{"formula": "potassium lanthanum sulfide (KLaS₂)", "sg": "R3̄m, No. 166", "xc": "r2SCAN+rVV10", "net spin moment [Bohr magnetons per atom]": 0.0}
{"formula": "As₃CaKNaNb", "sg": "Pnma, No. 62", "xc": "r2SCAN meta-GGA", "net spin moment [Bohr magnetons per atom]": 0.0}
{"formula": "B2 MnRh", "case": "↑↑↓ spin order", "xc": "DFT (PBEsol)", "net spin moment [Bohr magnetons per atom]": 0.7}
{"formula": "ClHHgMgS₂", "sg": "P2₁/m, No. 11", "xc": "HSE06+D3", "net spin moment [Bohr magnetons per atom]": 0.0}